DFT results

1T-Gd2CCl2 (space group P-3m1) | r2SCAN+rVV10 | conventional cell volume: 112.2 Å³ | number of atoms in the cell: 5 | volume per atom: 22.45 Å³
Sr2CuZn7 (space group P-4m2) | DFT-r2SCAN | cell volume: 197.4 Å³ | number of atoms in the cell: 10 | volume per atom: 19.74 Å³
tetragonal Th3Sn2S3 (space group I4/mmm) | r2SCAN+rVV10 | volume of the unit cell: 387.0 Å³ | number of formula units Z: 2
Mn2Ru3Al6 (space group I4/mmm) | DFT-r2SCAN | volume of the conventional unit cell: 299.6 Å³ | number of atoms in the cell: 22
HgZnTe2 (space group P-4m2) | DFT-PBEsol | cell volume V: 123.8 Å³ | number of atoms in the cell: 4 | volume per atom: 30.94 Å³
rhombohedral VNb2TaC4 (space group R3m) | DFT-PBE | cell volume V (hexagonal axes, Z = 3): 256.9 Å³ | volume per atom: 10.70 Å³
monoclinic In5Ga3S8 (space group C2) | DFT-PBEsol | unit-cell volume: 735.4 Å³ | number of atoms in the cell: 32 | volume per atom: 22.98 Å³
cubic lanthanum trialuminide (space group Pm-3m) | DFT-r2SCAN | unit cell volume (Z = 1): 87.52 Å³ | volume per atom: 21.88 Å³